Ni7Sn (P-6m2)
functional: r²SCAN
magnetic moment per formula unit: 3.70 μB

Li2PtSn (P42/mmc)
functional: r²SCAN
magnetic moment per formula unit: 0.00 μB

Na5FeS4 (I-42m)
functional: r²SCAN
magnetic moment per formula unit: 0.00 μB

MgMnS2 (Pmn21)
functional: r²SCAN+rVV10
magnetic moment per formula unit: 0.00 μB

AgTh2Nb3O12 (C2/c)
functional: r²SCAN
magnetic moment per formula unit: 0.00 μB

Ba4Mg (I4/mmm)
functional: r²SCAN
remark: the magnetic order is undecided
magnetic moment per formula unit: 0.03 μB

MnBi (P63/mmc)
functional: LDA (VWN)
magnetic moment per formula unit: 3.32 μB

Y2PI2 (R-3m)
functional: rev-vdW-DF2
magnetic moment per formula unit: 0.00 μB

TiNb4S4 (I4/m)
functional: r²SCAN
magnetic moment per formula unit: 0.00 μB

RbKTa2O6 (R3m)
functional: r²SCAN
magnetic moment per formula unit: 0.00 μB

RbBiF4 (R-3m)
functional: r²SCAN
magnetic moment per formula unit: 0.00 μB

Ag2AmBr8 (C2/m)
functional: r²SCAN+rVV10
magnetic moment per formula unit: 0.00 μB

Mn3Sb2 (R-3m)
functional: r²SCAN
magnetic moment per formula unit: 0.00 μB

FeMn2PtNi4 (Pmmm)
functional: r²SCAN
remark: not the ground state
magnetic moment per formula unit: 13.71 μB

Na3LiFe4S8 (P1)
functional: PBE
magnetic moment per formula unit: 0.00 μB

CaSiO3-walstromite
functional: r²SCAN+rVV10
magnetic moment per formula unit: 0.00 μB

CoCu6 (R-3)
functional: r²SCAN
remark: another spin order may be lower
magnetic moment per formula unit: 1.89 μB

Hf4TiN4Cl (P-3m1)
functional: PBE
magnetic moment per formula unit: 0.00 μB

Zn2PN3 (Cmc21)
functional: HSE06
magnetic moment per formula unit: 0.00 μB

Co2V3O5(OH)3 (R3)
functional: r²SCAN
magnetic moment per formula unit: 0.00 μB

KNaPdS2 (Pmmn)
functional: r²SCAN+rVV10
magnetic moment per formula unit: 0.00 μB

Fr2MnI4Cl2 (I4/mmm)
functional: PBEsol
remark: another spin order may be lower
magnetic moment per formula unit: 3.2 μB

MnGeO3 (Pmma)
functional: PBEsol+SOC
remark: not the ground state
magnetic moment per formula unit: 4.87 μB

Y3Mn5O12 (Pm)
functional: r²SCAN
magnetic moment per formula unit: 10.0 μB

NdCuGa3 (I4mm)
functional: r²SCAN
remark: other calculations of this phase find no net moment
magnetic moment per formula unit: 3.27 μB

Eu2Sn2O7 (Fd-3m)
functional: r²SCAN
magnetic moment per formula unit: 12.00 μB

Fe5Co2Pd2Ni (Amm2)
functional: SCAN
remark: another spin order may be lower
magnetic moment per formula unit: 20.02 μB

TiMoF8 (P-3)
functional: r²SCAN+U+rVV10
remark: the magnetic order is undecided
magnetic moment per formula unit: 0.67 μB

Y2MoO5 (Immm)
functional: r²SCAN
magnetic moment per formula unit: 0.00 μB

Cs3Mn2O8 (R-3m)
functional: r²SCAN
remark: the magnetic order is undecided
magnetic moment per formula unit: 1.00 μB

Ti4WSb (Cmmm)
functional: r²SCAN
magnetic moment per formula unit: 0.00 μB

MgZn3Se4 (I-42m)
functional: r²SCANh
magnetic moment per formula unit: 0.00 μB